Calculated properties

PBEsol gives InCu<sub>2</sub>ScO<sub>4</sub> [C2/m, monoclinic] a unit-cell volume (16 atoms) of 210.1 Å³.

PBE gives B12PbSi [P4/mmm] a unit-cell volume (14 atoms) of 145.8 Å³ and a volume per atom of 10.41 Å³.